1. trigonal Sc₂Pd₃Zn (space group P-3m1, #164): r2SCAN meta-GGA energy above hull (E_hull) 19 meV/atom, cohesive energy per atom 4.46 eV per atom, electronic DOS g(E_F) 0.47 per eV per atom, γ_band 6.60 mJ/(mol K²), density ρ 7.97 g/cc
2. cubic Zr₄BN₃ (space group Pm-3m, #221): GGA-PBEsol minimum optical phonon frequency ω_min at the Γ point (imaginary modes negative) 204.7 cm^-1, orientation-averaged linear thermal expansion coefficient α_L(300 K) 6.277 ppm/°C, average Grüneisen parameter at room temperature 1.727, heat capacity at room temperature under constant pressure 157.52 J/(mol K), standard entropy at 298.15 K 143.44 J/(mol K)
3. orthorhombic V₂HfWS₈ (space group Pmm2, #25): PBEsol+DMFT Sommerfeld coefficient γ 38.78 mJ/(mol K²)
4. Tl2AgCuCl6 (space group I4/mmm): r2SCAN+U+rVV10 energy above hull (E_hull) 28 meV/atom, electronic DOS g(E_F) 0.16 per eV per atom, γ_band 3.7 mJ/(mol K²), density ρ 5.50 g/cc, ΔH_f (incl. SOC) -0.826 eV per atom